* trigonal Sr3VSi2O8 in P-3m1, trigonal: r2SCAN+U average vanadium spin moment with its induced spin polarisation included 3 Bohr magnetons
* Ti2Cr in Cmcm: DFT-r2SCAN (remark: With all its spins parallel, the crystal lies 50 meV per spin above this order in r2SCAN, which is far less than in the model. So its spins don't follow the model, and none of these values can be relied on) average chromium spin moment with its induced spin polarisation included 2.59 Bohr magnetons
* cubic RbLi4Ag3F12 in Im-3, cubic: DFT-r2SCAN average silver spin moment with its induced spin polarisation included 0.66 Bohr magnetons
* spinel CuFeRh4S8 in F-43m: DFT-r2SCAN average iron spin moment with its induced spin polarisation included 4.8 Bohr magnetons
* orthorhombic FrMgVF6 in Imma, orthorhombic: r2SCAN+U average vanadium spin moment with its induced spin polarisation included 2 Bohr magnetons
* monoclinic RbTlNbBr6 in C2/c, monoclinic: r2SCAN+rVV10 average niobium spin moment with its induced spin polarisation included 1 Bohr magnetons
* cubic Ba2SmOsO6 in Fm-3m, cubic: DFT-r2SCAN average osmium spin moment with its induced spin polarisation included 2.85 Bohr magnetons
* orthorhombic Ba2MnScS5 in Cmc2_1, orthorhombic: r2SCAN+rVV10 average manganese spin moment with its induced spin polarisation included 4 Bohr magnetons
* monoclinic LuWO4 in P2/c, monoclinic: r2SCAN+U average tungsten spin moment with its induced spin polarisation included 1 Bohr magnetons
* RbGd(SO4)2 in P2/c: DFT-r2SCAN average gadolinium spin moment with its induced spin polarisation included 7 Bohr magnetons
* monoclinic AgZrSi2O7 in C2, monoclinic: DFT-r2SCAN average silver spin moment with its induced spin polarisation included 1 Bohr magnetons
* monoclinic MnAl2I2Br6 in C2/m, monoclinic: r2SCAN+U+rVV10 average manganese spin moment with its induced spin polarisation included 5 Bohr magnetons